monoclinic ordered Cd$_{0.25}$Hg$_{0.25}$Zn$_{0.5}$Te (#6); PBEsol+D3(BJ); orientationally averaged effective hole mass (harmonic average): 0.091 m_e
monoclinic AgFO$_{4}$SZn (#15); DFT (PBEsol) (remark: doubtful); orientationally averaged effective hole mass (harmonic average): 6.103 m_e
rhombohedral Cd$_{6}$S$_{5}$Se (#160); r2SCAN meta-GGA; orientationally averaged effective hole mass (harmonic average): 0.433 m_e
monoclinic Mg$_{2}$S$_{4}$Zr (#12); DFT (PBEsol); orientationally averaged effective hole mass (harmonic average): 0.461 m_e; Voigt–Reuss–Hill shear modulus: 14.84 GPa; Young's modulus (Voigt–Reuss–Hill average): 40.20 GPa; highest zone-center phonon frequency of the computed cell: 378.0 cm⁻¹; ν (Hill average): 0.354; polycrystalline longitudinal sound velocity: 4.813 km/s